r2SCAN+D3(BJ) gives InAlPSb (space group #160) a volume of the unit cell (hexagonal axes) of 325.1 Å³ and a number of formula units Z of 3.

EAM (force field) predicts that TiAlCu2 (space group #99) (remark: doubtful: it relaxed to a cell whose proportions differ from the given one's by over 8%) has a unit cell volume of 58.76 Å³, a number of atoms in the cell of 4 and a volume per atom of 14.69 Å³.